Zr3As (I-4) was studied in r²SCAN, where its volume of the conventional unit cell (32 atoms) equals 667.5 Å³ and its volume per atom equals 20.86 Å³.

V4TiHf (F-43m) was studied in r²SCAN, where its volume of the conventional unit cell equals 385.2 Å³, its number of formula units Z equals 4 and its volume per atom equals 16.05 Å³.

Ga5Ru6Ge (Cmmm) was studied in r²SCAN, where its volume of the conventional unit cell (24 atoms) equals 323.5 Å³.

AuAg2Pt3Mg6Ba3 (Fmm2) was studied in GGA-PBEsol, where its volume of the conventional unit cell equals 1417 Å³ and its number of formula units Z equals 4.

La2CrOI6 (P21/m) was studied in r2SCAN+U, where its volume of the conventional unit cell equals 988.4 Å³ and its number of formula units Z equals 2.

AgRh8 (I4/mmm) was studied in GGA-PBEsol, where its volume of the conventional unit cell equals 254.3 Å³ and its number of formula units Z equals 2.

Within GGA-PBEsol, Cu3Pt2Ba (P6/mmm) is found to have a volume of the conventional unit cell of 104.0 Å³ and a number of atoms in the cell of 6.

Within r²SCAN, Ta2TiYO8 (I-4) is found to have a volume of the conventional unit cell (Z = 2) of 273.7 Å³.

Y4AuS3 (Cmmm) was studied in r²SCAN, where its volume of the conventional unit cell equals 359.0 Å³, its number of atoms in the cell equals 16 and its volume per atom equals 22.44 Å³.

Re3WS4Te4 (R3m) was studied in LDA, where its volume of the conventional unit cell (hexagonal axes, 36 atoms) equals 744.1 Å³ and its volume per atom equals 20.67 Å³.

Within r2SCAN+rVV10, Nb2PdTe6 (C2/m) is found to have a volume of the conventional unit cell (Z = 2) of 491.2 Å³.

ScCsP2S7 (C2) was studied in HSEsol, where its volume of the conventional unit cell (22 atoms) equals 578.6 Å³.